GaZn4Zr5(110) slab [P4/mmm], 4.4 Å film by GGA-PBEsol => work function 3.68 eV
WMg2AgO6 [P2_1/c] by r²SCAN => hull distance 111 meV atom⁻¹, atomization energy per atom 5.24 eV atom⁻¹, calculated density 6.41 g/cc, DFT+SOC formation energy -2.103 eV atom⁻¹